Calculated properties

LiIrMo<sub>3</sub>O<sub>8</sub> (P6<sub>3</sub>mc)
functional: r2SCAN+U, harmonic
ω<sub>upper</sub>/ω<sub>lower</sub> of the lowest-lying phonon gap (r2SCAN+U, 1 if none): 1.17
E<sub>ZPE</sub> (r²SCAN+U): 78.7 meV atom⁻¹
phonon entropy at 298 K calculated with r²SCAN+U: 190 J/(mol K)

Sc<sub>3</sub>VO<sub>6</sub> (R-3)
functional: harmonic phonons (r2SCAN+U, with PBEsol+U's Born charges)
ω<sub>upper</sub>/ω<sub>lower</sub> of the lowest-lying phonon gap (r2SCAN+U, 1 if none): 1.02
E<sub>ZPE</sub> (r²SCAN+U): 69.1 meV atom⁻¹
phonon entropy at 298 K calculated with r²SCAN+U: 163 J/(mol K)
r2SCAN+U harmonic constant-volume heat capacity at 298 K: 189 J/(mol K)

LaCrSbO6 (Cc)
functional: harmonic phonons (r2SCAN+U, with PBEsol+U's Born charges)
ω<sub>upper</sub>/ω<sub>lower</sub> of the lowest-lying phonon gap (r2SCAN+U, 1 if none): 1.05
E<sub>ZPE</sub> (r²SCAN+U): 69.1 meV atom⁻¹
phonon entropy at 298 K calculated with r²SCAN+U: 173.7 J/(mol K)
r2SCAN+U harmonic constant-volume heat capacity at 298 K: 167.4 J/(mol K)

LiNiAsO4 (Imma)
functional: harmonic phonons (r2SCAN+U, with PBEsol+U's Born charges)
ω<sub>upper</sub>/ω<sub>lower</sub> of the lowest-lying phonon gap (r2SCAN+U, 1 if none): 1.28
E<sub>ZPE</sub> (r²SCAN+U): 75.6 meV atom⁻¹
phonon entropy at 298 K calculated with r²SCAN+U: 110.6 J/(mol K)
r2SCAN+U harmonic constant-volume heat capacity at 298 K: 126.0 J/(mol K)

Th<sub>2</sub>NpO<sub>6</sub> (P-3m1)
functional: harmonic phonons (r2SCAN+U, with PBEsol+U's Born charges)
ω<sub>upper</sub>/ω<sub>lower</sub> of the lowest-lying phonon gap (r2SCAN+U, 1 if none): 1.08
E<sub>ZPE</sub> (r²SCAN+U): 55.5 meV atom⁻¹
phonon entropy at 298 K calculated with r²SCAN+U: 202.5 J/(mol K)
r2SCAN+U harmonic constant-volume heat capacity at 298 K: 184.5 J/(mol K)

SrRuO4 (I41/a)
functional: harmonic phonons (r2SCAN+U, with PBEsol+U's Born charges)
ω<sub>upper</sub>/ω<sub>lower</sub> of the lowest-lying phonon gap (r2SCAN+U, 1 if none): 1.99
E<sub>ZPE</sub> (r²SCAN+U): 60.0 meV atom⁻¹
phonon entropy at 298 K calculated with r²SCAN+U: 152.4 J/(mol K)
r2SCAN+U harmonic constant-volume heat capacity at 298 K: 118.2 J/(mol K)

Cd<sub>3</sub>MnO<sub>4</sub> (Pm-3m), element: O
functional: r2SCAN+U, harmonic
ω<sub>upper</sub>/ω<sub>lower</sub> of the lowest-lying phonon gap (r2SCAN+U, 1 if none): 1
E<sub>ZPE</sub> (r²SCAN+U): 42.6 meV atom⁻¹
phonon entropy at 298 K calculated with r²SCAN+U: 225.6 J/(mol K)
oxygen phonon band centre calculated with r2SCAN+U: 320 cm-1
⟨F⟩_O (r2SCAN+U): 108 N/m

YNiWO<sub>6</sub> (Pna2<sub>1</sub>)
functional: r2SCAN+U, harmonic
ω<sub>upper</sub>/ω<sub>lower</sub> of the lowest-lying phonon gap (r2SCAN+U, 1 if none): 1.03
E<sub>ZPE</sub> (r²SCAN+U): 70.4 meV atom⁻¹
phonon entropy at 298 K calculated with r²SCAN+U: 157.5 J/(mol K)

NaCuO2 (Pnma)
functional: r2SCAN+U, harmonic
ω<sub>upper</sub>/ω<sub>lower</sub> of the lowest-lying phonon gap (r2SCAN+U, 1 if none): 1.14
E<sub>ZPE</sub> (r²SCAN+U): 63.7 meV atom⁻¹
phonon entropy at 298 K calculated with r²SCAN+U: 80.4 J/(mol K)

Th2S3-type Ti<sub>2</sub>O<sub>3</sub>
functional: harmonic phonons (r2SCAN+U, with PBEsol+U's Born charges)
ω<sub>upper</sub>/ω<sub>lower</sub> of the lowest-lying phonon gap (r2SCAN+U, 1 if none): 1
E<sub>ZPE</sub> (r²SCAN+U): 73.7 meV atom⁻¹
phonon entropy at 298 K calculated with r²SCAN+U: 72.0 J/(mol K)
r2SCAN+U harmonic constant-volume heat capacity at 298 K: 91.5 J/(mol K)
volumetric specific heat at 298 K from r2SCAN+U harmonic phonons: 3.29 MJ/(m³·K)
observed: Ti2O3 (II): standard entropy = 18.83 cal/(mol K) (298 K); Ti2O3 (R-3c): heat capacity = 97.4 J/(mol K) (298 K)

NiSeO<sub>4</sub> (Cmcm)
functional: harmonic phonons (r2SCAN+U, with PBEsol+U's Born charges)
ω<sub>upper</sub>/ω<sub>lower</sub> of the lowest-lying phonon gap (r2SCAN+U, 1 if none): 1.37
E<sub>ZPE</sub> (r²SCAN+U): 75.5 meV atom⁻¹
phonon entropy at 298 K calculated with r²SCAN+U: 108.0 J/(mol K)
r2SCAN+U harmonic constant-volume heat capacity at 298 K: 108.0 J/(mol K)

Mg<sub>11</sub>NiO<sub>12</sub> (P4/mmm)
functional: harmonic phonons (r2SCAN+U, with PBEsol+U's Born charges)
ω<sub>upper</sub>/ω<sub>lower</sub> of the lowest-lying phonon gap (r2SCAN+U, 1 if none): 1
E<sub>ZPE</sub> (r²SCAN+U): 73.5 meV atom⁻¹
phonon entropy at 298 K calculated with r²SCAN+U: 331 J/(mol K)
r2SCAN+U harmonic constant-volume heat capacity at 298 K: 442 J/(mol K)